{"formula": "rocksalt zirconium(III) nitride", "xc": "DFT (PBEsol)", "heat of formation [eV per atom]": -1.93, "observed": "formation enthalpy = -368.4 kJ/mol, or -1.909 eV/atom (298 K)"}
{"formula": "half-Heusler FeTiTe", "xc": "r2SCAN meta-GGA", "heat of formation [eV per atom]": -0.41}
{"formula": "MoTcF7", "sg": "C2", "xc": "r²SCAN+U", "heat of formation [eV per atom]": -2.52}
{"formula": "Fe5Ge3O12", "sg": "P1", "xc": "r²SCAN+U", "heat of formation [eV per atom]": -1.73}
{"formula": "SrSc2S4", "sg": "P2/m", "xc": "r2SCAN meta-GGA", "heat of formation [eV per atom]": -2.27}
{"formula": "Hg2CdCl4", "sg": "C2/m", "xc": "HSE06+D3", "heat of formation [eV per atom]": -0.89}
{"formula": "CdIn", "sg": "Fd-3m", "xc": "optB88-vdW", "heat of formation [eV per atom]": 0.04}
{"formula": "Li2BaHfSi2O8", "sg": "P312", "xc": "HSE06 hybrid DFT", "heat of formation [eV per atom]": -2.82}